DFT results

monoclinic InGaAl₄P₂Sb₄ (Cm, #8) was studied in HSE, where its unit cell volume equals 645.4 Å³, its number of formula units Z equals 2 and its volume per atom equals 26.89 Å³.

monoclinic Ti₂SiO₆ (C2, #5) was studied in PET-OMAD-S (machine-learned potential), where its unit cell volume equals 317.2 Å³ and its number of atoms in the cell equals 18.

orthorhombic SrAu₂Al (Pnma, #62) was studied in r²SCAN, where its unit cell volume equals 356.3 Å³ and its number of formula units Z equals 4.

Within r²SCAN, monoclinic HfPd (P2₁/m, #11) is found to have a conventional cell volume of 73.92 Å³ and a number of atoms in the cell of 4.

Within GGA-PBEsol, tetragonal Li₂ZnAsS₄ (I-42m, #121) is found to have a cell volume of 321.9 Å³, a number of formula units Z of 2 and a volume per atom of 20.12 Å³.

Within SOGGA11, NiGaP (F-43m) is found to have a volume of the unit cell (12 atoms) of 179.8 Å³.

monoclinic ordered Ge₀.₃₇₅Sn₀.₃₇₅Si₀.₂₅ (Cm, #8) was studied in PET-OMat-S (machine-learned potential), where its unit-cell volume (16 atoms) equals 462.8 Å³.

Within HSE12s, cubic KHgH₃ (Pm-3m, #221) is found to have a conventional cell volume (Z = 1) of 68.59 Å³.

Within B3LYP, FeB-type hafnium monosilicide is found to have a unit-cell volume of 139.6 Å³ and a number of atoms in the cell of 8.

rhombohedral PbSnS₂ (R-3m, #166) was studied in PET-MAD-S 1.6 (machine-learned potential), where its unit cell volume (hexagonal axes) equals 309.4 Å³, its number of formula units Z equals 3 and its volume per atom equals 25.78 Å³.

monoclinic Ti₄AlN₅ (C2/m, #12) was studied in GGA-PBE, where its cell volume equals 187.8 Å³ and its number of atoms in the cell equals 20.

Within r2SCAN+rVV10, tetragonal CuGaI₄ (I-4, #82) is found to have a volume of the conventional unit cell (12 atoms) of 422.8 Å³ and a volume per atom of 35.23 Å³.

Within r2SCAN+U+rVV10, LiFe2O3 (P2) is found to have a conventional cell volume of 113.8 Å³ and a number of formula units Z of 2.

Within DFT-LDA, cubic zirconium monogermanide (Fm-3m, #225) is found to have a volume of the conventional unit cell (8 atoms) of 155.3 Å³ and a volume per atom of 19.41 Å³.

Within AM05, rock-salt lead telluride (Fm-3m, #225) is found to have a cell volume (8 atoms) of 269.8 Å³.

Within HSE, tetragonal RbAgSe (P4/nmm, #129) is found to have a unit cell volume (Z = 2) of 171.7 Å³.

MgAlVO4 (Cmcm) was studied in r²SCAN, where its conventional cell volume (28 atoms) equals 294.3 Å³.

Within SevenNet-l3i5 (machine-learned potential), rhombohedral BiAlF₆ (R-3, #148) is found to have a unit cell volume (hexagonal axes) of 369.5 Å³ and a number of atoms in the cell of 24.

Within r2SCAN+rVV10, monoclinic Pb₃SnS₄ (Pm, #6) is found to have a volume of the unit cell (8 atoms) of 205.7 Å³.

tetragonal In₂GaAsP₂ (I-4m2, #119) was studied in r²SCAN, where its unit-cell volume equals 296.0 Å³ and its number of atoms in the cell equals 12.

Within HSE06+D3, IrSe2 (Pnma) is found to have a unit-cell volume of 449.8 Å³ and a number of atoms in the cell of 24.

rhombohedral LaY₂Fe₈Ni (R3m, #160) was studied in GGA-PBEsol, where its cell volume (hexagonal axes, 36 atoms) equals 530.2 Å³ and its volume per atom equals 14.73 Å³.

Within r²SCAN, tetragonal Ag₂HgO₂ (P4₃2₁2, #96) is found to have a unit cell volume (Z = 4) of 324.0 Å³ and a volume per atom of 16.20 Å³.

KSr7Bi3Te3 (R3) was studied in r2SCAN+rVV10, where its cell volume V (hexagonal axes, Z = 3) equals 1526 Å³.

monoclinic GaInSb₂ (Cm, #8) was studied in PET-MAD-S 1.6 (machine-learned potential), where its cell volume equals 205.6 Å³ and its number of formula units Z equals 2.

Within DFT-LDA, tetragonal MgSiSb₂ (I-42d, #122) is found to have a conventional cell volume (16 atoms) of 471.9 Å³.

Ga2TiO2 (Pmma) was studied in r²SCAN, where its unit cell volume (20 atoms) equals 273.4 Å³.

tetragonal ordered Mg₀.₅Zn₀.₅La₂ (P4/mmm, #123) was studied in AM05, where its volume of the conventional unit cell (6 atoms) equals 178.4 Å³ and its volume per atom equals 29.73 Å³.

Mo3WGe8 (Immm) was studied in r²SCAN, where its cell volume equals 361.1 Å³, its number of formula units Z equals 2 and its volume per atom equals 15.05 Å³.

MnP-type PdSn was studied in r2SCAN+rVV10, where its volume of the unit cell equals 153.4 Å³ and its number of formula units Z equals 4.

RbZn4As3 (P4/mmm) was studied in DFT-LDA, where its unit cell volume (Z = 1) equals 165.9 Å³ and its volume per atom equals 20.74 Å³.

Within r²SCAN, orthorhombic SrGa₂Te₄ (Cccm, #66) is found to have a unit cell volume (28 atoms) of 945.6 Å³ and a volume per atom of 33.77 Å³.